First-principles data

crystal, symmetry, system, theory, remark, result
Fe1 Ir2 Ru1, Pmmm, -, r2SCAN, -, volume 13.6 Å³ per atom
Ni1 Pt1 Si2, P2₁/m, -, r2SCAN, -, resistivity rise at 300 K 0.38 % per K; resistivity at 77 K 3.0 μΩ cm; resistivity of 8nm wire along best of three axes at 300 K 32 μΩ cm; current weighted mean free path at 300 K 7.3 nm; Drude lifetime at 300 K 10 fs; electronic thermal conductivity by Wiedemann Franz at 300 K 34 W/(m K)
Ge1 Rb1 S3 Tl1, C2/m, -, "r2SCAN+rVV10, without spin-orbit coupling, over all directions", -, mean electron effective mass 1.09 electron masses
Al5 Mo1, P6₃22, (112̄2) facet, r2SCAN, -, work function 4.32 eV
As1 P1 Si1 Zn1, Cc, -, r2SCAN, signs depend on the cell's orientation, piezoelectric stress coefficient (e11) -0.08 C/m²; piezoelectric stress coefficient (e12) -0.01 C/m²; piezoelectric stress coefficient (e13) -0.02 C/m²; piezoelectric stress coefficient (e15) 0.04 C/m²; piezoelectric stress coefficient (e24) -0.03 C/m²; piezoelectric stress coefficient (e26) 0.01 C/m²
Rh1 Sm1 Zn1, Pnma, -, r2SCAN, -, unscreened plasma energy of free electrons 3.89 eV; least unscreened plasma energy over polarisations 3.00 eV; lowest plasmon 13.10 eV; sunlight absorbed by an opaque piece 40 %; daylight through a 10 nm film 20 %; width of hyperbolic range 0.00 eV
TiAl₂ in contact with AlGaN₂(0001̄), -, -, r2SCAN with HSE06 band edges, this method failed its lab check, electron barrier 1.20 eV; hole barrier 2.99 eV
In1 Pt4 Sc3, R3̄m, -, r2SCAN, -, wavelength (dip in reflectance) 420 nm; reflectance (dip in reflectance) 28 %